Simulation summary

Formula, Symmetry, Functional, Result
PdH, Fm-3m, DFT (r2SCAN), cell volume 68.96 Å³; number of formula units Z 4
potassium sodium antimonide K2NaSb, #186, DFT (LDA), unit cell volume (Z = 2) 288.4 Å³
B2NAs, #187, DFT (LDA), cell volume V 51.05 Å³; number of formula units Z 1
Cd5Zn3S7Te, #8, DFT-PBEsol, unit cell volume 753.3 Å³; number of formula units Z 2; volume per atom 23.54 Å³
Ho-Ni-In compound HoNi4In6, #121, DFT (r2SCAN), unit cell volume 416.5 Å³; number of formula units Z 2; volume per atom 18.93 Å³
nickel zinc boride Ni5Zn3B2, #127, DFT (r2SCAN), unit-cell volume 206.6 Å³; number of formula units Z 2
magnesium cadmium zinc sulfide Mg2CdZnS4, #38, DFT-PBEsol, conventional cell volume 355.2 Å³; number of formula units Z 2
Hg2Zn2S3Se, #156, PET-OMat-S (machine-learned potential), unit-cell volume 194.2 Å³; number of formula units Z 1
KBa7In4Nb4O24, #215, DFT (r2SCAN), unit-cell volume 572.4 Å³; number of atoms in the cell 40
lutetium zirconium oxide Lu4Zr3O12, #2, DFT (r2SCAN), unit cell volume 243.6 Å³; number of atoms in the cell 19; volume per atom 12.82 Å³
AuCu3-type ScIn3, Pm-3m, PET-OMAD-S (machine-learned potential), volume of the unit cell (Z = 1) 87.97 Å³
potassium lithium titanium sulfide K2Li2TiS4, #21, hybrid DFT (HSE06), cell volume V (Z = 2) 439.9 Å³; volume per atom 24.44 Å³